DFT results

| formula | space group | functional | remark | result |
|---|---|---|---|---|
| zinc-blende HgSe | - | r2SCAN+rVV10 | - | unit cell volume 232.2 Å³; number of atoms in the cell 8 |
| CoAl | P213 | PET-OMat-S (machine-learned potential) | - | unit cell volume (Z = 4) 96.98 Å³ |
| monoclinic LaTaO4 | P21/c | LDA | - | unit cell volume (Z = 4) 314.3 Å³ |
| Be2W | #227 | r²SCAN | - | unit cell volume (Z = 8) 249.1 Å³ |
| alpha-ZnCl2 | - | r2SCAN+D4 | - | unit cell volume (12 atoms) 295.6 Å³ |
| NiTaSi | #216 | mBEEF | - | unit cell volume (Z = 4) 174.3 Å³ |
| PuSc2Li3Te6 | #12 | r2SCAN+rVV10 | - | unit cell volume 649.2 Å³; number of atoms in the cell 24 |
| H2Si6CO11 | #8 | r2SCAN+rVV10 | - | unit cell volume (Z = 2) 665.2 Å³ |
| Ca3Y4Te8 | C2/m | r2SCAN+rVV10 | - | unit cell volume (Z = 2) 951.6 Å³ |
| CdAg4Si2Te7 | #5 | r²SCAN | - | unit cell volume (28 atoms) 868.0 Å³ |
| WNiSr2O6 | #14 | r2SCAN+U | - | unit cell volume 246.0 Å³; number of atoms in the cell 20; volume per atom 12.30 Å³ |
| Ta2TiC2 | #15 | GGA-PBEsol | - | unit cell volume (20 atoms) 249.2 Å³ |
| Ga6Se7 | #11 | GGA-PBEsol | - | unit cell volume 550.2 Å³; number of formula units Z 2; volume per atom 21.16 Å³ |
| PdCu2I4 | #87 | r2SCAN+rVV10 | - | unit cell volume 425.9 Å³; number of formula units Z 2; volume per atom 30.42 Å³ |
| Ni5PdFeMn | #123 | GGA-PBEsol | - | unit cell volume (8 atoms) 90.65 Å³ |
| Sr3CaZr4O12 | P-42m | TM | - | unit cell volume (20 atoms) 275.7 Å³ |
| Ti5Pt4Al | P4/mmm | GGA-PBEsol | - | unit cell volume (Z = 1) 154.3 Å³ |
| AlGa5In2N8 | #156 | PET-OMAD-S (machine-learned potential) | - | unit cell volume 196.2 Å³; number of formula units Z 1 |
| TcRb2CsO4 | #121 | GGA-PBEsol | doubtful: the cells may be in different spin or electronic states, so their differences needn't come from the stated change | unit cell volume 341.3 Å³; number of atoms in the cell 16 |
| Li2Si6O13 | #5 | r2SCAN+rVV10 | - | unit cell volume (84 atoms) 1127 Å³ |
| KCa4Sb3 | P4/mmm | GGA-PBEsol | - | unit cell volume (8 atoms) 306.3 Å³ |
| WSSe | #187 | PET-OMat-S+D3(BJ) (machine-learned potential) | - | unit cell volume (Z = 4) 225.6 Å³ |
| In2Ag2MgBa | #164 | HISS | - | unit cell volume (6 atoms) 162.0 Å³ |
| HgCd3Te4 | #8 | rev-vdW-DF2 | - | unit cell volume 568.1 Å³; number of atoms in the cell 16 |
| Al8Ag2Ni2W3Ru | #69 | MACE-MPA-0 (machine-learned potential) | - | unit cell volume 925.6 Å³; number of formula units Z 4 |
| Ga2Al2ScN5 | #5 | r²SCAN | - | unit cell volume 463.7 Å³; number of formula units Z 4 |
| AuYbSb | #186 | r²SCAN | - | unit cell volume 144.5 Å³; number of formula units Z 2 |
| HgPb5S6 | #12 | r²SCAN | - | unit cell volume 619.7 Å³; number of formula units Z 2 |
| MgRb2SiTe4 | #121 | MACE-MPA-0 (machine-learned potential) | - | unit cell volume 591.0 Å³; number of atoms in the cell 16 |
| Co6LiGe4P2 | #191 | GGA-PBE | - | unit cell volume (Z = 1) 162.8 Å³; volume per atom 12.52 Å³ |
| LiHf2Cl6 | P-31m | PET-OMat-S (machine-learned potential) | - | unit cell volume (Z = 1) 198.2 Å³; volume per atom 22.02 Å³ |
| La5Si3 | #140 | GGA-PBE | - | unit cell volume 894.1 Å³; number of atoms in the cell 32 |